| formula | space group | theory | result |
|---|---|---|---|
| Pb2InNpCl8 | P2/m | r2SCAN+rVV10 | shortest Np–Cl bond length 2.74 Å; shortest Pb–Cl bond length 2.81 Å; shortest In–Cl bond length 3.05 Å |
| Y6NiAl2 | P-62m | r2SCAN | shortest Y–Ni bond length 2.80 Å; shortest Y–Al bond length 3.21 Å |
| Sr2Ni3RhSn4 | P-4m2 | r2SCAN | shortest Ni–Sn bond length 2.59 Å; shortest Rh–Sn bond length 2.61 Å; shortest Sr–Sn bond length 3.40 Å |
| KAgO | I4/mmm | r2SCAN | shortest Ag–O bond length 2.05 Å; shortest K–O bond length 2.67 Å |
| ThMgIr4 | F-43m | r2SCAN | shortest Ir–Ir distance 2.64 Å; shortest Mg–Ir bond length 3.12 Å; shortest Th–Ir bond length 3.12 Å |
| Li3PuS3 | R-3 | r2SCAN | shortest Li–S bond length 2.44 Å; shortest Pu–S bond length 2.80 Å |
| Ti4VRh3 | I4/mmm | r2SCAN | shortest Ti–Rh bond length 2.65 Å; shortest Ti–V bond length 2.65 Å |
| C2H6TeSBr4 | P-1 | r2SCAN+rVV10 | shortest C–H bond length 1.09 Å; shortest C–S bond length 1.80 Å; shortest Te–Br bond length 2.56 Å |
| SrRh2O4 | I41 | r2SCAN | shortest Rh–O bond length 1.92 Å; shortest Sr–O bond length 2.47 Å |
| AuGaBi3 | Ima2 | r2SCAN+rVV10 | shortest Au–Ga bond length 2.49 Å; shortest Ga–Bi bond length 2.76 Å; shortest Bi–Bi distance 3.10 Å |
| La2ScAg3 | P4/mmm | r2SCAN | shortest Sc–Ag bond length 2.96 Å; shortest La–Ag bond length 3.28 Å |
| RhPt4B3 | Cc | r2SCAN | shortest Rh–B bond length 2.06 Å; shortest Pt–B bond length 2.11 Å |
| Hf9Mo4Si | P63/mmc | r2SCAN | shortest Hf–Si bond length 2.70 Å; shortest Mo–Mo distance 2.71 Å; shortest Hf–Mo bond length 2.87 Å |
| RhIr3Si2 | Pmc21 | r2SCAN | shortest Ir–Si bond length 2.40 Å; shortest Rh–Si bond length 2.47 Å |
| Li2PbBiCl8 | P2/m | r2SCAN+rVV10 | shortest Li–Cl bond length 2.51 Å; shortest Bi–Cl bond length 2.66 Å; shortest Pb–Cl bond length 2.68 Å |
| A15 Mo3Ge | - | r2SCAN | shortest Mo–Mo distance 2.47 Å; shortest Mo–Ge bond length 2.76 Å |
| Pd14InTe | P4/mmm | r2SCAN | shortest Pd–Pd distance 2.76 Å; shortest Pd–Te bond length 2.78 Å; shortest Pd–In bond length 2.79 Å |
| Zr5NiAs3 | P63/mcm | r2SCAN | shortest Zr–Ni bond length 2.59 Å; shortest Zr–Zr distance 2.79 Å; shortest Zr–As bond length 2.80 Å |
| NiRhTaO6 | P42nm | r2SCAN+U | shortest Rh–O bond length 1.91 Å; shortest Ta–O bond length 1.97 Å; shortest Ni–O bond length 2.00 Å |
| Ta5Ru4Rh | P4/mmm | r2SCAN | shortest Ta–Ru bond length 2.66 Å; shortest Ta–Rh bond length 2.81 Å |
| Ti6IrTe2 | P-62m | r2SCAN | shortest Ti–Ir bond length 2.52 Å; shortest Ti–Te bond length 2.79 Å |
| Ag5In2F12 | C2/m | r2SCAN | shortest Ag–F bond length 2.10 Å; shortest In–F bond length 2.10 Å |
| ZnInAlO4 | Cmcm | r2SCAN | shortest Al–O bond length 1.74 Å; shortest Zn–O bond length 1.91 Å; shortest In–O bond length 2.12 Å |
| Sc2HfNbO | P4/mmm | r2SCAN | shortest Sc–O bond length 2.18 Å; shortest Hf–O bond length 2.27 Å; shortest Hf–Nb bond length 3.08 Å |
| Ta2VRu5 | Pbam | r2SCAN | shortest V–Ru bond length 2.48 Å; shortest Ta–Ru bond length 2.60 Å |
| V2Rh5Ge | Pbam | r2SCAN | shortest Rh–Ge bond length 2.48 Å; shortest V–Rh bond length 2.60 Å |
| AuSnP2 | C2/m | r2SCAN | shortest P–P distance 2.22 Å; shortest Au–P bond length 2.43 Å; shortest Sn–P bond length 2.84 Å |
| C3H10N2O3 | P21/c | r2SCAN+rVV10 | shortest H–O bond length 0.98 Å; shortest H–N bond length 1.01 Å; shortest C–H bond length 1.09 Å; shortest C–O bond length 1.27 Å |
| ScPd6Ga | Cmmm | r2SCAN | shortest Pd–Ga bond length 2.64 Å; shortest Pd–Pd distance 2.74 Å; shortest Sc–Pd bond length 2.75 Å |
| ordered W0.5Mo0.5 | P4/nmm | r2SCAN | shortest Mo–Mo distance 2.73 Å; shortest W–Mo bond length 2.73 Å |
| LaAl | Cmcm | r2SCAN | shortest Al–Al distance 2.75 Å; shortest La–Al bond length 3.25 Å |
| Zn2AsBr | I-42d | r2SCAN+rVV10 | shortest Zn–As bond length 2.35 Å; shortest Zn–Br bond length 2.70 Å |